Calculated properties

monoclinic CsThBS4 [P21/m]
functional: HSE
calculated bandgap: 3.29 eV

orthorhombic Cu6NbO8 [F222]
functional: r²SCAN+U
calculated bandgap: 0.00 eV

LaC8 [P6/mmm]
functional: r²SCAN
calculated bandgap: 0.00 eV

orthorhombic Sr6Au(CN2)2N3 [P21212]
functional: HSE
calculated bandgap: 1.87 eV